{"formula": "ScSbSe", "sg": "P4/nmm", "xc": "r2SCAN", "ρλ figure of merit along the worst transport axis [×10⁻¹⁶ Ω m²]": 168}
{"formula": "SrRh2Bi2", "sg": "P2_1/m", "xc": "r2SCAN", "elastic modulus c11 [GPa]": 115, "elastic modulus c12 [GPa]": 64.7, "elastic modulus c13 [GPa]": 76.8, "elastic modulus c22 [GPa]": 117, "elastic modulus c23 [GPa]": 74.6, "elastic modulus c33 [GPa]": 109}